{"formula": "Sn2CaO5", "sg": "Cmcm", "xc": "HSE06", "volume of the conventional unit cell [Å³]": 453.4, "number of formula units Z": 4, "volume per atom [Å³]": 14.17}
{"formula": "V7Ge", "sg": "Pm-3", "xc": "r2SCAN", "volume of the conventional unit cell [Å³]": 106.5, "number of atoms in the cell": 8}
{"formula": "α-PbCl2-type manganese(II) fluoride", "xc": "r2SCAN+U", "volume of the conventional unit cell (Z = 4) [Å³]": 129.8}
{"formula": "HfTiCuGa2Al3", "sg": "Pmm2", "xc": "PBEsol", "volume of the conventional unit cell (Z = 1) [Å³]": 122.3, "volume per atom [Å³]": 15.29}
{"formula": "Al3Cu3SiSe8", "sg": "P-4", "xc": "HSE06", "volume of the conventional unit cell [Å³]": 338.6, "number of atoms in the cell": 15}
{"formula": "LiNa5F6", "sg": "C2/m", "xc": "PBEsol", "volume of the conventional unit cell (Z = 2) [Å³]": 282.1}
{"formula": "MnAs", "sg": "P4/nmm", "xc": "r2SCAN", "volume of the conventional unit cell (Z = 2) [Å³]": 87.20}
{"formula": "Al2AuAg3La2Mg2", "sg": "C2", "xc": "HSE06", "volume of the conventional unit cell (Z = 2) [Å³]": 454.5}
{"formula": "SnZrS4", "sg": "P2/m", "xc": "PBE", "volume of the conventional unit cell (Z = 1) [Å³]": 164.3}
{"formula": "Cd2Mg2SSe3", "sg": "P3m1", "xc": "r2SCAN", "volume of the conventional unit cell [Å³]": 213.4, "number of atoms in the cell": 8}
{"formula": "NiCuAg4Sb2", "sg": "Pmm2", "xc": "PBE", "volume of the conventional unit cell (8 atoms) [Å³]": 143.5}
{"formula": "Ga2RbKTe4", "sg": "I422", "xc": "r2SCAN", "volume of the conventional unit cell [Å³]": 539.9, "number of formula units Z": 2, "volume per atom [Å³]": 33.75}
{"formula": "bromine monochloride (BrCl)", "sg": "Cmcm", "xc": "HSE06+D3", "volume of the conventional unit cell [Å³]": 262.1, "number of atoms in the cell": 8, "volume per atom [Å³]": 32.76}
{"formula": "GaCuRe2", "sg": "P4/mmm", "xc": "PBEsol", "volume of the conventional unit cell [Å³]": 53.94, "number of atoms in the cell": 4, "volume per atom [Å³]": 13.49}
{"formula": "AgInSe2", "sg": "R-3m", "xc": "HSE06", "volume of the conventional unit cell (hexagonal axes, 12 atoms) [Å³]": 272.3}
{"formula": "In4P3Bi", "sg": "Amm2", "xc": "LDA", "volume of the conventional unit cell (16 atoms) [Å³]": 440.8}